DFT results

Formula & Symmetry & Functional & Result \\
\hline
MgMn$_{2}$Ga$_{4}$ & P4/mbm & r²SCAN & cell volume V 225.1 Å³; number of atoms in the cell 14 \\
LaY$_{2}$GaO$_{6}$ & P3m1 & MACE-MPA-0 (machine-learned potential) & cell volume V (Z = 1) 136.6 Å³ \\
Zr3Se4Te2 & P3m1 & optPBE-vdW & cell volume V (Z = 1) 255.8 Å³ \\
CoPtGeSi & Pm & GGA-PBE & cell volume V (Z = 2) 114.9 Å³; volume per atom 14.37 Å³ \\
BaCo$_{2}$Si$_{2}$ & I4/mmm & PET-OMat-S (machine-learned potential) & cell volume V 190.3 Å³; number of formula units Z 2; volume per atom 19.03 Å³ \\
CuPbF$_{6}$ & R$\bar{3}$ & GGA-PBEsol & cell volume V (hexagonal axes) 345.8 Å³; number of formula units Z 3 \\
Sr(NO$_{3}$)$_{2}$ & Pa$\bar{3}$ & revPBE & cell volume V (Z = 4) 537.1 Å³; volume per atom 14.92 Å³ \\
LiTaSe$_{3}$ & C2 & r²SCAN & cell volume V (Z = 4) 470.2 Å³ \\